Calculations on LaPrTe2 (lanthanum praseodymium telluride) (R-3m, rhombohedral) with r2SCAN+rVV10 yield a bulk modulus of 62 GPa.
Calculations on Rb5ErHfMo6O24 (R-3c, rhombohedral) with r²SCAN yield an E_f of -2.5 eV per atom.
With r2SCAN+rVV10, we obtain for an Au (001)/WO3 (−101) stack (remark: this method failed a lab check: a work of adhesion's change between two substrates) an ideal work of separation (W_sep) of 0.470 J/m2, a W_adh (upper limit 2 × metal surface energy) of 0.472 J/m2 and a Young contact angle θY of 131 °.
With r²SCAN, we obtain for Zr5AlSb3 (zirconium aluminum antimonide) (P6_3/mcm, hexagonal) an average phonon frequency of the Zr atoms of 160 cm^-1, an average phonon frequency of the Al atoms of 304 cm^-1 and an average phonon frequency of the Sb atoms of 135 cm^-1.